We ran TM on ordered InBr$_{0.5}$Cl$_{0.5}$ (space group #6) and found that its energy of mixing from InCl and InBr in the Cmcm structure is 8.635 meV/atom.